Crystal; Method; Remark; Result
Ni(001)–CdF2(111) interface; r2SCAN+rVV10; this method failed a lab check: a work of adhesion's change between two substrates; "W_sep 1.05 J/m2; work of adhesion (capped at twice the metal surface energy) 1.05 J/m2; equilibrium wetting angle θeq 130 °"
rhombohedral Sb2Te3(0001)/orthorhombic PtF4(100) interface; r2SCAN+rVV10; -; "W_sep 0.74 J/m2; minimum interfacial distance 2.65 Å; interfacial dipole shift -4.95 eV"